Ti4C2AsSe (P-6m2, No. 187) was studied in DFT (r2SCAN), where its V/N equals 13.4 Å³ per atom.
Within DFT (r2SCAN), scheelite-type neodymium arsenate is found to have a static k value of 12.3.
Within DFT (r2SCAN), Sr2TiO4 (P21/c) is found to have an rms vibrational amplitude of Sr in the a direction at 298 K of 0.093 Å, an rms displacement u_rms of Sr along [010] at T = 298 K of 0.083 Å, a r.m.s. amplitude of thermal vibration of Sr along the c-axis at T = 298 K of 0.091 Å, an rms vibrational amplitude of Ti in the a direction at 298 K of 0.074 Å, an rms displacement u_rms of Ti along [010] at T = 298 K of 0.069 Å and a r.m.s. amplitude of thermal vibration of Ti along the c-axis at T = 298 K of 0.077 Å.
CuInGeS4 (I-4) was studied in DFT (r2SCAN), where its r.m.s. amplitude of thermal vibration of Cu along the c-axis at T = 298 K equals 0.127 Å, its u_rms,⊥c(Cu, 298 K) equals 0.131 Å, its r.m.s. amplitude of thermal vibration of In along the c-axis at T = 298 K equals 0.114 Å, its u_rms,⊥c(In, 298 K) equals 0.103 Å, its r.m.s. amplitude of thermal vibration of Ge along the c-axis at T = 298 K equals 0.091 Å and its u_rms,⊥c(Ge, 298 K) equals 0.101 Å.
Ga3N2P (Cmc21) was studied in HISS, where its computed minimum direct band gap equals 3.571 eV.
Sn3Pd12Sc (P4/mmm, No. 123) was studied in DFT (r2SCAN), where its Pd–Pd nearest-neighbor distance equals 2.81 Å, its dNN(Sc–Pd) equals 2.81 Å and its dNN(Pd–Sn) equals 2.82 Å.
Within r²SCAN+rVV10 with dielectric-dependent hybrid r²SCAN band edges, the cubic BeTe(110)/tetragonal AlInAs2(100) [zincblende (110)] interface, lattice match 3 (remark: this method missed its lab check) is found to have a VBM of the film relative to the substrate of -0.38 eV and a CBM of the film relative to the substrate of 0.75 eV.
In4MnCdO8 (F-43m, No. 216) was studied in r²SCANh, where its computed Eg equals 1.79 eV.
Mg2Pd2Al (Immm) was studied in DFT (PBEsol), where its bulk elastic modulus equals 93 GPa.
Within DFT (r2SCAN), Ti3Pr2BaO10 (Cmcm, No. 63) (remark: 4f levels left out) is found to have an E_above_hull of 4 meV/atom and a D_calc of 5.68 g/cm^3.
Within DFT (r2SCAN), SrLa7Cr4Ru4O24 (Pm) (remark: the magnetic order is undecided) is found to have a maximum on-site magnetic moment of 2.33 μ_B, a magnetization of 0.12 T, an absolute spin polarisation at the Fermi level of 100 % and an energy advantage of parallel spin alignment over the best alternative arrangement of -29 meV per magnetic atom.
An Ag antisite on the Zn site in ZnAg2SiTe4 (I-4, No. 82) was studied in r²SCAN+rVV10 with HSE06 band edges, where its (-/0) level relative to the valence band maximum equals 0.10 eV and its (-/0) level's depth below the conduction band minimum equals 1.46 eV.
CaO2 (Cmcm) (+3% biaxial strain in the (001) plane) was studied in DFT (PBEsol), where its frequency of the lowest Γ-point optical mode (negative values denote imaginary frequencies) equals 57.24 cm-1.
A neutral Te vacancy defect in Ge2Te3 (P-31m, No. 162) (Te-rich conditions) was studied in r²SCAN+D4, where its E_form equals 0.86 eV.
Within hybrid DFT (HSE06), RbY2TlSe4 (P-6m2) (+2% biaxial strain in the (11-20) plane, other dimensions held) (remark: doubtful) is found to have an effective mass of electrons of 0.95 m0.
Within r²SCAN+rVV10 with HSE06 band edges, the cubic BP(110)/cubic TaRuSb(110) interface, lattice match 2 is found to have a VBM of the film relative to the substrate of 0.311 eV and a CBM of the film relative to the substrate of 1.01 eV.
C4H20MnN4O18V6 (001) (P-1, No. 2) (terminated by O (out of V2OH), with V, half a layer of O, O, OH, OH2, CH, V2H (out of V2OH) and CNH beneath) was studied in r²SCAN+U+rVV10, where its surface relaxation Δz of the outer O atoms (relative to the slab center, outward positive) equals -0.09 Å.
Within optB88-vdW, 1T-HfS2 (P-3m1) is found to have a V/N of 22.2 Å³ per atom.
Within DFT (r2SCAN), Be2KF5 (C2, No. 5) is found to have a dNN(Be–F) of 1.49 Å and a dNN(K–F) of 2.68 Å.
Co3La (Pmmn, No. 59) was studied in DFT (r2SCAN), where its formation enthalpy equals -0.03 eV per atom.
Within DFT (r2SCAN), bridgmanite (MgSiO3) (Pnma) is found to have a phonon thermal conductivity κph in the direction where it is highest, from the Boltzmann equation with r2SCAN at 300 K of 16.19 W/m·K.
Within MS2, AuCaO2 (Cmmm, No. 65) (remark: doubtful: it includes the strain energy of another functional's geometry) is found to have a formation enthalpy of -1.60 eV per atom.
In6AsP5 (P31m, No. 157) (sheared by +3% between the [11-20] and [1-100] axes) was studied in r²SCANh, where its computed Eg equals 1.36 eV.
Within r²SCAN+rVV10, AcLi2KCl6 (R3, No. 146) is found to have an E_above_hull of 80 meV/atom, a cohesive energy Ec of 4.02 eV per atom, a D_calc of 3.48 g/cm^3 and a formation energy per atom including spin-orbit coupling of -2.432 eV per atom.